Within an optimally tuned hybrid (PBE-based, with a spin-orbit correction), orthorhombic barium tantalum oxide (Ba2Ta2O7) in No. 63 is found to have a theoretical energy difference ΔEg between the smallest direct and fundamental band gaps using the optimally tuned (OT) hybrid of 0.00 eV. LiBeP in R3m was studied in an optimally tuned hybrid (PBE-based), where its theoretical energy difference ΔEg between the smallest direct and fundamental band gaps using the optimally tuned (OT) hybrid equals 1.22 eV, its tuned short-range Hartree–Fock exchange fraction equals 24.9 % and its WF spread Ω for the orbital used to tune the hybrid equals 2.99 Å². Ag2Ta4O11 in R-3c was studied in an optimally tuned hybrid (PBE-based, with a spin-orbit correction), where its theoretical energy difference ΔEg between the smallest direct and fundamental band gaps using the optimally tuned (OT) hybrid equals 0.04 eV. tetragonal O2 Si1 in No. 122 was studied in an optimally tuned hybrid (PBE-based), where its theoretical energy difference ΔEg between the smallest direct and fundamental band gaps using the optimally tuned (OT) hybrid equals 0.00 eV, its tuned short-range Hartree–Fock exchange fraction equals 39.7 % and its WF spread Ω for the orbital used to tune the hybrid equals 1.29 Å².